First-principles data

Formula	Symmetry	Theory	Result
Ru2Be	Fddd	LDA	magnetic moment 0.00 μB/formula unit
PdNi9Al2	P4/mmm	WC	total spin moment 2.78 μB per formula unit
Th4Al3	I-43d	r2SCAN+rVV10	magnetic moment 0.00 μB per formula unit
KTi2Ni3Sb3	P3m1	r2SCAN	net magnetic moment 0.00 μB/formula unit